Calculated properties

Formula & Space group & Functional & Result \\
\hline
Zn2FeCr3O8 & R-3m & r2SCAN+U & density 5.35 g/cm^3; energy relative to the most stable decomposition products 0 meV per atom \\
La1 Na3 P2 & P-3m1, trigonal & r2SCAN meta-GGA & density 3.33 g/cm^3; energy relative to the most stable decomposition products 61 meV per atom; cohesion energy 3.18 eV per atom \\